DFT results

With r²SCAN, we obtain for the Ca2CuGe2 (010) surface (space group C2/m) (outermost layer Ca2CuGe2, subsurface Ca2CuGe2) an outer atoms move out from slab middle (Cu) of -0.25 Å, an outer atoms move out from slab middle (Ge) of -0.01 Å and an outer atoms move out from slab middle (Ca) of 0.00 Å. With r²SCAN, we obtain for the RbNaLi6Si2O8 (100) surface (space group C2/m) (outermost layer Rb, subsurface 2 O) an outer atoms move out from slab middle (Rb) of -0.16 Å.